DFT results

Formula  Space group  Theory  L*  CIELAB a*  b*  Chroma C*
NbV3C2  Imma, no. 74  r2SCAN meta-GGA  78  -1  2  2